| Crystal | Symmetry | Theory | Remark | Result |
|---|---|---|---|---|
| Al2TlCAs | P4mm, #99 | PET-OMat-S (machine-learned potential) | - | conventional cell volume 104.9 Å³; number of atoms in the cell 5 |
| Ni2GaSiGe2 | P1 | DFT (PBEsol) | - | conventional cell volume 166.6 Å³; number of atoms in the cell 12; volume per atom 13.89 Å³ |
| InP | - | MACE-MPA-0 (a learned potential that was trained on PBE), at its own relaxed structure and not DFT's | - | conventional cell volume 213.8 Å³; number of formula units Z 4; volume per atom 26.72 Å³ |
| Na3Cl2Br | I4/mmm, #139 | PW91 | - | conventional cell volume (Z = 2) 297.8 Å³ |
| Ga8O18B4 | Cm, #8 | hybrid DFT (HSE06) | - | conventional cell volume (60 atoms) 679.2 Å³ |
| SiC | Cmmm | rev-vdW-DF2 | - | conventional cell volume 117.0 Å³; number of formula units Z 4 |
| Zn3CdSb2Te3 | P2221, #17 | r2SCAN+rVV10 | - | conventional cell volume (Z = 2) 559.8 Å³ |
| SnAlIn | P3, #143 | DFT (r2SCAN) | - | conventional cell volume (Z = 24) 1924 Å³ |
| RbGeBrI2 | Cm, #8 | DFT (PBEsol) | - | conventional cell volume 374.7 Å³; number of formula units Z 2 |
| K4SiGeAs4 | I222, #23 | DFT-LDA | - | conventional cell volume 563.5 Å³; number of formula units Z 2; volume per atom 28.17 Å³ |
| B2 CsBr | - | optB86b-vdW | - | conventional cell volume (Z = 1) 77.44 Å³ |
| hauerite (MnS2) | Pa-3, #205 | DFT (r2SCAN) | - | conventional cell volume (12 atoms) 222.1 Å³ |
| AuMgAs | P63/mmc, #194 | DFT (r2SCAN) | - | conventional cell volume (6 atoms) 118.9 Å³ |
| Heusler AlPd2Hf | - | DFT (PBEsol) | - | conventional cell volume 255.7 Å³; number of formula units Z 4 |
| CaAl2Si2-type Mg2BaAs2 | - | DFT (PBE) | - | conventional cell volume 137.7 Å³; number of formula units Z 1 |
| Cu2SiSeS2 | Cc, #9 | DFT (r2SCAN) | - | conventional cell volume 441.2 Å³; number of formula units Z 4 |
| Al3As2Sb | Imm2, #44 | DFT (PBEsol) | - | conventional cell volume 298.8 Å³; number of atoms in the cell 12 |
| CsYCdCl6 | P312 | DFT (PBEsol) | - | conventional cell volume 308.5 Å³; number of atoms in the cell 9 |
| TlTe2 | C2/m, #12 | DFT (PBEsol) | - | conventional cell volume 391.1 Å³; number of formula units Z 4; volume per atom 32.59 Å³ |
| NiPd3Au3Al | C222 | SevenNet-0 (machine-learned potential) | doubtful: it relaxed to a cell whose proportions differ from the given one's by over 8% | conventional cell volume (Z = 4) 500.6 Å³ |
| Nb2KO3N | Pmm2, #25 | r2SCAN+rVV10 | - | conventional cell volume 206.1 Å³; number of atoms in the cell 14; volume per atom 14.72 Å³ |
| Pt3Hf5 | P4/mmm, #123 | PET-OMat-S (machine-learned potential) | - | conventional cell volume 154.4 Å³; number of atoms in the cell 8; volume per atom 19.30 Å³ |
| Ga3RhSc3Ge2 | P-62m, #189 | DFT (r2SCAN) | - | conventional cell volume (Z = 1) 155.0 Å³ |
| AuCs2I3Br2 | P-1, #2 | hybrid DFT (HSE06) | - | conventional cell volume (Z = 1) 375.8 Å³ |
| Hg3Cd3S5Te | P3m1, #156 | DFT (PBEsol) | - | conventional cell volume (12 atoms) 319.1 Å³ |
| baddeleyite-type TiO2 | - | DFT (PBEsol) | - | conventional cell volume (Z = 4) 114.5 Å³ |
| SnAg2 | Cmcm, #63 | DFT-LDA | - | conventional cell volume 223.7 Å³; number of formula units Z 4 |
| CdO | Fm-3m, #225 | DFT (r2SCAN) | - | conventional cell volume 104.2 Å³; number of formula units Z 4 |
| Ir2Rh2Os | I4/mmm, #139 | DFT (r2SCAN) | - | conventional cell volume (10 atoms) 139.8 Å³ |
| TiRhCu2 | I4/mmm | DFT (PBEsol) | - | conventional cell volume (8 atoms) 102.2 Å³; volume per atom 12.77 Å³ |
| Ga4Sb3As | Cm | DFT-LDA | - | conventional cell volume (16 atoms) 421.8 Å³ |
| TaFeLaCaO6 | Pc, #7 | r2SCAN+U | - | conventional cell volume (20 atoms) 252.0 Å³ |